Crystal	Space group	Method	Result
HfZrPd2	Pmmm	HSE06	volume of the conventional unit cell 74.09 Å³; number of formula units Z 1
Ni3AuSn2	P-3m1	PBE	volume of the conventional unit cell 91.89 Å³; number of atoms in the cell 6